Computed values

When orthorhombic NaKRbF3 (Imm2) is calculated with PBEsol (remark: doubtful: the cell and its end members may not have kept one structure), the excess enthalpy over a mechanical mixture of Immm RbNa2F3 and Immm RbK2F3 is 20.92 meV per atom.